DFT results

compound  symmetry  case  functional  remark  specific surface energy [J/m^2]
Y2SiS  I41/amd  (101) surface, 10.1 Å film  optB88-vdW  doubtful: it includes the strain energy of another functional's geometry  1.45